First-principles data

| Compound | Space group | Case | Theory | Dissolution energy of mercury [eV] | Enthalpy of solution of Hg at saturation [eV] | ΔV per Hg atom [Å^3] |
|---|---|---|---|---|---|---|
| Zr3NbC4 | R-3m, rhombohedral | Hg at infinite dilution | r2SCAN meta-GGA | 4.61 | 4.61 | 19.1 |